DFT results

r²SCAN predicts that Ta$_{63}$Zr$_{37}$ amorphous alloy (remark: a learned potential made the glass; some cells are partly ordered) has a Kubo–Greenwood electrical resistivity at 300 K of 139 μΩ·cm.